Computed values

## strontium aluminum tantalum oxide (Sr4AlTaO8) in No. 65
DFT (r2SCAN) results
single-crystal elastic constant C11: 254 GPa
single-crystal elastic constant C12: 90.2 GPa
single-crystal elastic constant C13: 65.7 GPa
single-crystal elastic constant C22: 247 GPa
single-crystal elastic constant C23: 88.4 GPa
single-crystal elastic constant C33: 254 GPa

## Zn2SnSiP4 in No. 82
DFT (r2SCAN) results
single-crystal elastic constant C16: -0.9 GPa

## Ti4CSb2N in No. 164
DFT (r2SCAN) results
single-crystal elastic constant C11: 219 GPa
single-crystal elastic constant C12: 152 GPa
single-crystal elastic constant C13: 93.5 GPa
single-crystal elastic constant C33: 260 GPa
single-crystal elastic constant C44: 99.8 GPa
single-crystal elastic constant C14: 0.1 GPa

## lanthanum cadmium aluminum sulfide (La3CdAlS7) in No. 173
DFT (r2SCAN) results
single-crystal elastic constant C11: 103 GPa
single-crystal elastic constant C12: 36.3 GPa
single-crystal elastic constant C13: 46.7 GPa
single-crystal elastic constant C33: 63.3 GPa
single-crystal elastic constant C44: 36.0 GPa